First-principles data

compound  space group  method  result
BiSH  P3m1  r2SCAN+D3(BJ)  unit cell volume (3 atoms) 54.25 Å³
PbTlBr3  Pm-3m, #221  revPBE+D3(BJ)  unit cell volume 201.0 Å³; number of atoms in the cell 5; volume per atom 40.21 Å³
LaSn2Sb  P4/mmm  DFT (PBEsol)  unit cell volume (Z = 1) 106.8 Å³
Co2Y2LaB2C3  I4/mmm, #139  DFT (PBEsol)  unit cell volume 262.9 Å³; number of atoms in the cell 20
MnMg4Se4Te  I-4, #82  PET-OMat-S (machine-learned potential)  unit cell volume (Z = 2) 559.4 Å³; volume per atom 27.97 Å³
SnV2Nb  Ama2, #40  r2SCAN meta-GGA  unit cell volume (Z = 4) 267.4 Å³
IrW3  Pm-3n, #223  r2SCAN meta-GGA  unit cell volume 124.8 Å³; number of atoms in the cell 8
Ti2Ta2Se7Te  Pm  r2SCAN+D3(BJ)  unit cell volume 271.9 Å³; number of formula units Z 1
Al2Ba3Si2  Immm, #71  r2SCAN+rVV10  unit cell volume 436.8 Å³; number of formula units Z 2
Al5Mg6CsTe14  P1, #1  r2SCAN meta-GGA  unit cell volume (Z = 1) 894.4 Å³; volume per atom 34.40 Å³
AuNaRbSb  Ama2, #40  r2SCAN meta-GGA  unit cell volume (Z = 4) 522.1 Å³
Mn3Na2O4  C2/c, #15  PBE+U  unit cell volume 497.9 Å³; number of formula units Z 4; volume per atom 13.83 Å³
U2NaCl6  P-3, #147  r2SCAN meta-GGA  unit cell volume 219.3 Å³; number of atoms in the cell 9
SnPbSSe  Pmm2, #25  PET-OMat-S (machine-learned potential)  unit cell volume 112.9 Å³; number of atoms in the cell 4
Cu2ZnO4  I41/a  PET-OMAD-S (machine-learned potential)  unit cell volume 285.0 Å³; number of atoms in the cell 28
Ca2Ag  Pnma  PET-OMAD-S (machine-learned potential)  unit cell volume 382.4 Å³; number of formula units Z 4; volume per atom 31.86 Å³
Cu2ZnGeSe4  I-4  HSE06+D3  unit cell volume (Z = 2) 337.8 Å³; volume per atom 21.11 Å³
K4BeP2  R-3m  PET-OMat-S (machine-learned potential)  unit cell volume (hexagonal axes) 686.9 Å³; number of atoms in the cell 21
LiLuCaS3  C2/m, #12  r2SCAN meta-GGA  unit cell volume 491.5 Å³; number of atoms in the cell 24; volume per atom 20.48 Å³
Al6Zn6Y2Gd  Fmmm, #69  r2SCAN meta-GGA  unit cell volume (60 atoms) 1093 Å³
WMoCSi  P3m1  r2SCAN meta-GGA  unit cell volume (Z = 1) 50.06 Å³
Al2ZnTe4  Pmn21, #31  r2SCAN+rVV10  unit cell volume 427.4 Å³; number of atoms in the cell 14
InAlPSb  Pmm2  vdW-DF-C09  unit cell volume 218.5 Å³; number of atoms in the cell 8; volume per atom 27.31 Å³
SmCo2C2  I4/mmm  r2SCAN meta-GGA  unit cell volume (Z = 2) 114.4 Å³